Simulation summary

Crystal; Space group; Method; Result
Sc9Co4Ga2Ge; P4/mmm; r²SCAN; cell volume V (16 atoms) 286.6 Å³
SrZn₂; I4₁/amd; MS1; "volume of the unit cell 305.4 Å³; number of formula units Z 4"
rocksalt PbSe; -; PBE; "cell volume (Z = 4) 239.8 Å³; volume per atom 29.97 Å³"
MgBe₁₂C₅N₂; P-3m1; r2SCAN+rVV10; "volume of the conventional unit cell 415.8 Å³; number of formula units Z 3; volume per atom 6.930 Å³"
Hf₃NbAl₂C₂; P3m1; PBEsol; "unit cell volume 125.6 Å³; number of formula units Z 1"
Ag3Cu3Sn2; R3m; PBEsol; "unit cell volume (hexagonal axes) 386.8 Å³; number of atoms in the cell 24"
LaAuAl3; I4mm; r2SCAN+rVV10; "unit-cell volume 206.7 Å³; number of atoms in the cell 10"
PbWO4; Cmcm; r²SCAN; "volume of the unit cell 333.9 Å³; number of atoms in the cell 24"